Compound	Symmetry	Theory	Result
strontium digermanide	P63mc, #186	DFT-r2SCAN	unit cell volume (6 atoms) 156.1 Å³
Al5Ag3IrRu	Cm, #8	SevenNet-0 (machine-learned potential)	unit cell volume 344.9 Å³; number of atoms in the cell 20
Si4GePd3	R3, #146	rMS-RPBEl	unit cell volume (hexagonal axes) 360.6 Å³; number of atoms in the cell 24
CoCu3S4	P-43m, #215	DFT-r2SCAN	unit cell volume 147.0 Å³; number of atoms in the cell 8
barium iridate	Pm-3m, #221	RPBE	unit cell volume 68.75 Å³; number of formula units Z 1
BiI3-type iron(III) chloride	-	rVV10	unit cell volume (hexagonal axes) 548.4 Å³; number of formula units Z 6
inverse spinel magnesium orthostannate	Imma, #74	PET-MAD-S 1.6 (machine-learned potential)	unit cell volume 322.9 Å³; number of atoms in the cell 28
Zr2Hf2CN	Cmmm, #65	DFT-HSE06	unit cell volume (Z = 2) 193.5 Å³; volume per atom 16.13 Å³